Formula; Space group; Functional; Result
CsAg3Se2; C2/m; r2SCAN+rVV10; "average QTAIM charge of Cs 0.78 e; average QTAIM charge of Ag 0.24 e; average QTAIM charge of Se -0.74 e"
Au1 Hf2 Ta1; P4/mmm; r2SCAN; "average QTAIM charge of Hf 1.11 e; average QTAIM charge of Ta -0.72 e; average QTAIM charge of Au -1.50 e"
Ag1 Au1 H6 K2; I4/mmm; r2SCAN; "average QTAIM charge of K 0.83 e; average QTAIM charge of Ag 0.09 e; average QTAIM charge of Au -0.02 e; average QTAIM charge of H -0.29 e"
B2 Ba1 O4; Pbcn; r2SCAN; "average QTAIM charge of Ba 1.67 e; average QTAIM charge of B 2.42 e; average QTAIM charge of O -1.63 e"
Hf1 N1 Zr3; Cm; r2SCAN; "average QTAIM charge of Hf -0.40 e; average QTAIM charge of Zr 0.78 e; average QTAIM charge of N -1.93 e"
Au7 Ga5 La1; Imm2; r2SCAN; "average QTAIM charge of La 1.67 e; average QTAIM charge of Au -0.59 e; average QTAIM charge of Ga 0.50 e"
Cu3 P2 Sr1; C2/m; r2SCAN; "average QTAIM charge of Sr 1.39 e; average QTAIM charge of Cu 0.17 e; average QTAIM charge of P -0.95 e"
SrCu2GeS4; C2; r2SCAN; "average QTAIM charge of Sr 1.58 e; average QTAIM charge of Cu 0.47 e; average QTAIM charge of Ge 1.39 e; average QTAIM charge of S -0.98 e"
I6 O18 Rb3 Y1; P-1; r2SCAN; "average QTAIM charge of Rb 0.89 e; average QTAIM charge of Y 2.33 e; average QTAIM charge of I 2.70 e; average QTAIM charge of O -1.18 e"
F5 Ga1 Sr1; I4/m; r2SCAN; "average QTAIM charge of Sr 1.77 e; average QTAIM charge of Ga 2.22 e; average QTAIM charge of F -0.80 e"
Ca4 Ga5 Zn3; Pm; r2SCAN; "average QTAIM charge of Ca 1.35 e; average QTAIM charge of Zn -0.52 e; average QTAIM charge of Ga -0.76 e"
Ru1 Sc6 Zn3; P21/m; r2SCAN; "average QTAIM charge of Sc 1.34 e; average QTAIM charge of Ru -2.81 e; average QTAIM charge of Zn -1.73 e"
Li6 S6 U1; R-3m; r2SCAN; "average QTAIM charge of Li 0.89 e; average QTAIM charge of U 2.24 e; average QTAIM charge of S -1.26 e"
Cl1 Sb1 Te1; P63mc; r2SCAN+rVV10; "average QTAIM charge of Sb 0.93 e; average QTAIM charge of Te -0.29 e; average QTAIM charge of Cl -0.64 e"
F2 Mg1 Mn1 O8 P2 V1; P1; r2SCAN+U; "average QTAIM charge of Mg 1.78 e; average QTAIM charge of Mn 1.64 e; average QTAIM charge of V 2.35 e; average QTAIM charge of P 3.89 e; average QTAIM charge of O -1.50 e; average QTAIM charge of F -0.76 e"
Ba2 Pd1 Sn6; P-3m1; r2SCAN; "average QTAIM charge of Ba 1.22 e; average QTAIM charge of Pd -0.77 e; average QTAIM charge of Sn -0.28 e"